zinc-blende SiGe [F-43m] / GGA-PBE / cell volume: 175.7 Å³ / number of formula units Z: 4
HfSe [P4/nmm] / r²SCAN / cell volume (Z = 2): 81.36 Å³
ZnSnO3 [Pnma] / MACE-MPA-0 (machine-learned potential) / cell volume (Z = 4): 229.4 Å³ / volume per atom: 11.47 Å³
Fe5Pt4Co [P4/mmm] / GGA-PBEsol / cell volume: 129.4 Å³ / number of atoms in the cell: 10
Au2Ga [Fm-3m] / BLYP / cell volume (12 atoms): 253.2 Å³
Y5Zr2N6F2 [R-3m] / r²SCAN+rVV10 / cell volume (hexagonal axes, Z = 3): 609.8 Å³
TaRuAu [I4mm] / N12 / cell volume (6 atoms): 97.26 Å³ / volume per atom: 16.21 Å³
ScZrGa [I4mm] / r²SCAN / cell volume (6 atoms): 123.4 Å³